Calculated properties

Formula	Symmetry	Case	Method	Remark	Result
m-ZrO2	-	F_i–F_i	hybrid DFT (HSE06)	F_i can rearrange into a lower defect	binding energy (positive if they attract) (Fermi level at mid-gap) -0.09 eV; binding energy (positive if they attract) (Fermi level at the conduction band's bottom) -0.09 eV
monoclinic InGaZnO4	P2/m	Li_Zn–W_In, ordered alloy	DFT (r2SCAN)	-	binding energy (positive if they attract) (Li_Zn(-1) + W_In(+2) → Li_Zn–W_In(+1)) 0.73 eV; binding energy (positive if they attract) (Li_Zn(-1) + W_In(+1) → Li_Zn–W_In(0)) 0.38 eV
hexagonal La2O3	P-3m1	Y_La–O_i	hybrid DFT (HSE06)	a level of Y_La(-1) may be missing	binding energy (positive if they attract) (Fermi level at the conduction band's bottom) 0.03 eV
HfZrO4	Pc	La_Hf–Y_Zr, ordered alloy	DFT (r2SCAN)	-	binding energy (positive if they attract) (La_Hf(-1) + Y_Zr(-1) → La_Hf–Y_Zr(-2)) -0.09 eV
c-BN	-	Be_B–S_N	hybrid DFT (HSE06)	-	binding energy (positive if they attract) (Be_B(-1) + S_N(+1) → Be_B–S_N(0)) 0.78 eV
fluorite CaF2	-	Y_Ca–v_Ca	DFT (r2SCAN)	-	binding energy (positive if they attract) (Y_Ca(+1) + v_Ca(-1) → Y_Ca–v_Ca(0)) 0.65 eV; binding energy (positive if they attract) (Y_Ca(+1) + v_Ca(-2) → Y_Ca–v_Ca(-1)) 1.12 eV
hafnon (HfSiO4)	-	La_Hf–Si_Hf	hybrid DFT (HSE06)	-	binding energy (positive if they attract) (La_Hf(-1) + Si_Hf(+1) → La_Hf–Si_Hf(0)) 0.80 eV; binding energy (positive if they attract) (La_Hf(-1) + Si_Hf(0) → La_Hf–Si_Hf(-1)) 0.34 eV; binding energy (positive if they attract) (La_Hf(-1) + Si_Hf(-1) → La_Hf–Si_Hf(-2)) 0.11 eV; binding energy (positive if they attract) (La_Hf(-1) + Si_Hf(-2) → La_Hf–Si_Hf(-3)) -0.32 eV
zincblende SiC	-	B_Si–v_Si	DFT (r2SCAN)	B_Si–v_Si can rearrange into a lower defect; v_Si can rearrange into a lower defect	binding energy (positive if they attract) (B_Si(-1) + v_Si(0) → B_Si–v_Si(-1)) 0.20 eV; binding energy (positive if they attract) (B_Si(-1) + v_Si(-1) → B_Si–v_Si(-2)) -0.27 eV
bixbyite In2O3	Ia-3	C on O's site next to Si on In's site	hybrid DFT (HSE06)	C_O–Si_In(+5) has rearranged away from the named sites; C_O–Si_In(+5) may not be converged; the host may rearrange around C_O(+4)	binding energy (positive if they attract) (C_O(+4) + Si_In(+1) → C_O–Si_In(+5)) 0.73 eV
cubic ZnTe	-	N_Te–v_Te	hybrid DFT (HSE06)	the host may rearrange around N_Te–v_Te(-1); N_Te–v_Te can rearrange into a lower defect; v_Te can rearrange into a lower defect	binding energy (positive if they attract) (Fermi level at the conduction band's bottom) 0.34 eV
rutile GeO2	P42/mnm	v_Ge–H_i	DFT (r2SCAN)	v_Ge–H_i can rearrange into a lower defect; v_Ge can rearrange into a lower defect	binding energy (positive if they attract) (v_Ge(-3) + H_i(+1) → v_Ge–H_i(-2)) 3.10 eV
zincite (ZnO)	-	Na_Zn–Zn_i	DFT (r2SCAN)	Na_Zn–Zn_i(+1) has rearranged away from the named sites; a level of Na_Zn may be missing	binding energy (positive if they attract) (Na_Zn(-1) + Zn_i(+2) → Na_Zn–Zn_i(+1)) 2.22 eV
ferroelectric orthorhombic HfO2	-	F_O–H_i	hybrid DFT (HSE06)	-	binding energy (positive if they attract) (Fermi level at the host's own trapped hole's level) -0.10 eV; binding energy (positive if they attract) (Fermi level at mid-gap) -0.10 eV; binding energy (positive if they attract) (between neutral defects) 3.39 eV
cubic Y2O3	-	Ge_Y–v_Y	hybrid DFT (HSE06)	-	binding energy (positive if they attract) (Ge_Y(+1) + v_Y(-3) → Ge_Y–v_Y(-2)) 1.28 eV
wurtzite GaN	P63mc	Fe_Ga–Li_Ga	hybrid DFT (HSE06)	-	binding energy (positive if they attract) (Fermi level at the valence band's top) 0.41 eV; binding energy (positive if they attract) (Fermi level at mid-gap) 0.09 eV; binding energy (positive if they attract) (Fermi level at the conduction band's bottom) -0.35 eV; binding energy (positive if they attract) (between neutral defects) 0.32 eV
molybdenite (MoS2)	P63/mmc	F_S–v_S	DFT (r2SCAN)	-	binding energy (positive if they attract) (F_S(0) + v_S(0) → F_S–v_S(0)) 0.31 eV; binding energy (positive if they attract) (F_S(0) + v_S(-1) → F_S–v_S(-1)) 0.19 eV